DFT results

formula; space group; theory; result
anti-ThCr2Si2-type Er2BiO2; -; DFT (PBEsol); "unit cell volume 198.7 Å³; number of atoms in the cell 10"
LiF; Fm-3m; SCAN; "unit cell volume 64.57 Å³; number of atoms in the cell 8"
delafossite AuAlO2; R-3m, rhombohedral; r2SCAN meta-GGA; unit cell volume (hexagonal axes, 12 atoms) 133.6 Å³
Ba1 Ir1 K1 Ni1 O6; C2/m, monoclinic; r2SCAN meta-GGA; "unit cell volume 536.8 Å³; number of formula units Z 4"